When Na2Cd2OTe2 (I4/mmm) is calculated with DFT-r2SCAN, the calculated density is 5.48 g/cm³, the ΔE vs. competing phases is 42 meV atom⁻¹ and the crystal binding energy relative to isolated atoms is 2.63 eV/atom.
We ran r²SCAN+rVV10 on amorphous Sb33Ge14Se53 (remark: a learned potential made the glass) and found that its mass density (ρ) is 5.06 g/cm³.
When CeRhAl4Si2 (P4/mmm) is calculated with DFT-r2SCAN, the calculated density is 4.74 g/cm³, the ΔE vs. competing phases is -51 meV atom⁻¹, the crystal binding energy relative to isolated atoms is 4.81 eV/atom and the DOS at E_F is 0.31 per eV per atom.
When L12 FePt3 (Pm-3m) is calculated with DFT-r2SCAN, the calculated density is 18.17 g/cm³, the ΔE vs. competing phases is -32 meV atom⁻¹, the crystal binding energy relative to isolated atoms is 5.73 eV/atom and the DOS at E_F is 0.73 per eV per atom. In the lab, FePt3 (Pm-3m) shows a density of 18.42 g/cm³ (isoferroplatinum, calculated from X-ray cell).
When Mn5Al (P-3m1) is calculated with DFT-r2SCAN, the calculated density is 5.77 g/cm³, the ΔE vs. competing phases is 7 meV atom⁻¹, the crystal binding energy relative to isolated atoms is 3.41 eV/atom and the DOS at E_F is 0.61 per eV per atom.
We ran DFT-r2SCAN on ErWB4 (Pbam) and found that its calculated density is 10.47 g/cm³ and its ΔE vs. competing phases is -50 meV atom⁻¹.
We ran DFT-r2SCAN on YCo3H2 (R-3m, no. 166) and found that its calculated density is 6.90 g/cm³.
We ran r²SCAN+rVV10 on Sn2GeO6 (P21212, no. 18) and found that its calculated density is 6.83 g/cm³, its ΔE vs. competing phases is 7 meV atom⁻¹ and its crystal binding energy relative to isolated atoms is 5.05 eV/atom.
When HgF2 (mercury difluoride) (P42/mnm, no. 136) is calculated with DFT-r2SCAN, the calculated density is 7.91 g/cm³ and the crystal binding energy relative to isolated atoms is 2.30 eV/atom. When HgF2 (Fm-3m) is measured, the cohesive energy is 2.25 eV per atom (heats of formation).
We ran DFT-r2SCAN on Au2Ga2SiO4 (P1, no. 1) and found that its calculated density is 8.10 g/cm³, its ΔE vs. competing phases is 67 meV atom⁻¹, its crystal binding energy relative to isolated atoms is 4.92 eV/atom and its DOS at E_F is 0.08 per eV per atom.
We ran DFT-r2SCAN on Zr2Ga (I4/mcm, no. 140) and found that its calculated density is 6.86 g/cm³, its crystal binding energy relative to isolated atoms is 5.27 eV/atom and its DOS at E_F is 0.849 per eV per atom.
We ran rev-vdW-DF2 on In4Sb3 (R-3m, no. 166) and found that its calculated density is 6.81 g/cm³ and its DOS at E_F is 0.54 per eV per atom.